Computed values

With HSE03, we obtain for MoP (P-6m2) (-1.5% biaxial strain in the (11-20) plane) a lowest optical phonon at the zone centre (negative if imaginary) of 431.7 cm⁻¹.

With r2SCAN+U, we obtain for FeLiSi2O6 (P21/c) a net moment of 0.0 μB/atom.

With a dielectric-dependent hybrid + spin-orbit coupling, we obtain for the PbSnO3/LaScO3 interface (substrate: LaScO3(001)) a hole barrier from the first layer into the second of 0.662 eV, a calculated first layer's gap of 3.004 eV and a calculated second layer's gap of 6.168 eV.

With DFT (r2SCAN), we obtain for sodium hexatitanate (C2/m) (T/K = 300) a median free path (heat carriers) of 1.4 nm, a median speed (heat carriers) of 2.9 km/s and a median lifetime (heat carriers) of 0.50 ps.

With DFT (r2SCAN), we obtain for AsSnPS6 (R3) a mean electron mass of 0.29 m_e.

Calculations on CaY4Bi5 (I4/m) (slab: large) with RPBE yield an adsorption energy of H by RPBE of 0.32 eV, an adsorption energy of CO by RPBE of -0.48 eV and an adsorption energy of H less that of CO by RPBE of 0.80 eV.

With rSCAN, we obtain for AlPt2 (Fm-3m) a density of states within about 0.2 eV of the Fermi level of 0.306 states/eV per atom and a mean Fermi velocity of 10.01 10⁵ m/s.

With DFT (r2SCAN), we obtain for SrB4S7 (Pmn21) (T/K = 300) a frequency below which heat is carried in 100 nm grains (50%) of 132 cm-1 and a frequency below which heat is carried in 100 nm grains (90%) of 333 cm-1.